Crystal & Space group & Theory & Volume of the unit cell [Å³] & Number of formula units Z \\
\hline
Mo2N & I41/amd & PBE0 & 140.5 & 4 \\